La2YAlO6 (P4/mmm) by r²SCAN -> unit cell volume (10 atoms) 134.0 Å³
NiSnI6 (R3) by rev-vdW-DF2 -> unit cell volume (hexagonal axes, 24 atoms) 847.7 Å³
Pt3NiSi4 (Pm) by GGA-PBEsol -> unit cell volume 113.2 Å³, number of atoms in the cell 8, volume per atom 14.15 Å³
AgCu3Ga3 (I4mm) by HSE -> unit cell volume 204.8 Å³, number of atoms in the cell 14
MoGe (P-6m2) by PET-OMAD-S (machine-learned potential) -> unit cell volume 31.05 Å³, number of atoms in the cell 2
NiBr2 (R-3m) by vdW-DF-C09 -> unit cell volume (hexagonal axes, 9 atoms) 196.0 Å³, volume per atom 21.78 Å³
Hf3TaNi4 (P4/mmm) by GGA-PBEsol -> unit cell volume (8 atoms) 121.1 Å³, volume per atom 15.14 Å³
FePd (P3m1) by PET-OMat-S (machine-learned potential) -> unit cell volume (Z = 2) 55.60 Å³
TiIrNiGe (I-4m2) by GGA-PBEsol -> unit cell volume (Z = 2) 106.6 Å³
YAl2N3 (P-3m1) by r²SCAN -> unit cell volume (6 atoms) 62.01 Å³, volume per atom 10.34 Å³
ordered Si0.5Ge0.5 (P4122) by HSE -> unit cell volume 170.7 Å³, number of atoms in the cell 8
Y2Sc3Ni3 (P4mm) by r²SCAN -> unit cell volume 157.7 Å³, number of formula units Z 1, volume per atom 19.71 Å³
LaPtGe3 (I4mm) by r²SCAN -> unit cell volume 203.1 Å³, number of atoms in the cell 10
CdZnSn2O6 (R3) by MACE-MPA-0 (machine-learned potential) -> unit cell volume (hexagonal axes) 379.7 Å³, number of formula units Z 3
Ge31MoTe8Se24 (Cm) by r2SCAN+rVV10 -> unit cell volume (Z = 2) 3099 Å³
MoCu3RuNi3 (Pmm2) by r²SCAN -> unit cell volume 95.81 Å³, number of atoms in the cell 8